With PBEsol, we obtain for the (101) NbMoN surface (P4/nmm) (slab thickness = 11.4 Å) a surface energy γ of 3.42 J m⁻².

Calculations on the (110) MgIr<sub>2</sub>In surface (Fm-3m) (slab thickness = 4.5 Å) with PBEsol yield a surface energy γ of 1.60 J m⁻².

Calculations on the (110) surface of BaSn7S8 (Cm) with r2SCAN+rVV10 yield a surface energy γ of 0.45 J m⁻².

Calculations on the (001) Rh<sub>2</sub>InSi surface (Pmmn) with r²SCAN yield a surface energy γ of 1.27 J m⁻².